{"formula": "Na4GaCl5", "sg": "C2/m", "xc": "DFT-r2SCAN", "unit cell volume [Å³]": 459.7, "number of atoms in the cell": 20}